{"compound": "NiInF6", "space_group": "P-1, #2", "system": "600 K", "method": "r²SCAN+U", "lattice thermal conductivity [W/(m K)]": 2.6, "isotopically pure lattice thermal conductivity [W/(m K)]": 2.6, "lattice thermal conductivity in 100 nm grains [W/(m K)]": 2.3, "lattice thermal diffusivity [mm²/s]": 0.83, "isochoric heat capacity [MJ/(m³ K)]": 3.18, "heat capacity weighted anharmonic linewidth percent of frequency": 7.3}
{"compound": "Zn3Al2SeS5", "space_group": "R3, #146", "system": "300 K", "method": "DFT (r2SCAN)", "lattice thermal conductivity [W/(m K)]": 9.6, "isotopically pure lattice thermal conductivity [W/(m K)]": 9.9, "lattice thermal conductivity in 100 nm grains [W/(m K)]": 3.7, "lattice thermal diffusivity [mm²/s]": 5.6, "isochoric heat capacity [MJ/(m³ K)]": 1.72, "heat capacity weighted anharmonic linewidth percent of frequency": 1.3}
{"compound": "Pb2UTeO8", "space_group": "P21/c, #14", "system": "300 K", "method": "DFT (r2SCAN)", "lattice thermal conductivity [W/(m K)]": 2.2, "isotopically pure lattice thermal conductivity [W/(m K)]": 2.2, "lattice thermal conductivity in 100 nm grains [W/(m K)]": 1.8, "lattice thermal diffusivity [mm²/s]": 1.0, "isochoric heat capacity [MJ/(m³ K)]": 2.23, "heat capacity weighted anharmonic linewidth percent of frequency": 2.6}
{"compound": "HfV2O6", "space_group": "C2/m, #12", "system": "600 K", "method": "r²SCAN+U", "lattice thermal conductivity [W/(m K)]": 3.7, "isotopically pure lattice thermal conductivity [W/(m K)]": 3.7, "lattice thermal conductivity in 100 nm grains [W/(m K)]": 3.0, "lattice thermal diffusivity [mm²/s]": 1.3, "isochoric heat capacity [MJ/(m³ K)]": 2.77, "heat capacity weighted anharmonic linewidth percent of frequency": 5.0}
{"compound": "NiIn2SnO6", "space_group": "R3", "system": "at 600 K", "method": "r²SCAN+U", "lattice thermal conductivity [W/(m K)]": 5.2, "isotopically pure lattice thermal conductivity [W/(m K)]": 5.2, "lattice thermal conductivity in 100 nm grains [W/(m K)]": 3.5, "lattice thermal diffusivity [mm²/s]": 1.6, "isochoric heat capacity [MJ/(m³ K)]": 3.26, "heat capacity weighted anharmonic linewidth percent of frequency": 3.7}
{"compound": "scheelite calcium tungstate", "system": "600 K", "method": "DFT (r2SCAN)", "lattice thermal conductivity [W/(m K)]": 1.7, "isotopically pure lattice thermal conductivity [W/(m K)]": 1.7, "lattice thermal conductivity in 100 nm grains [W/(m K)]": 1.6, "lattice thermal diffusivity [mm²/s]": 0.59, "isochoric heat capacity [MJ/(m³ K)]": 2.91, "heat capacity weighted anharmonic linewidth percent of frequency": 5.5}
{"compound": "tin sesquisulfide (Sn2S3)", "space_group": "P21/m, #11", "system": "300 K", "method": "r²SCAN+rVV10", "lattice thermal conductivity (a) [W/(m K)]": 1.2, "lattice thermal conductivity (b) [W/(m K)]": 4.2, "lattice thermal conductivity (c) [W/(m K)]": 1.7}
{"compound": "Bi2MgO4", "space_group": "C2/m, #12", "system": "300 K", "method": "DFT (r2SCAN)", "lattice thermal conductivity (a) [W/(m K)]": 2.9, "lattice thermal conductivity (b) [W/(m K)]": 6.1, "lattice thermal conductivity (c) [W/(m K)]": 2.8}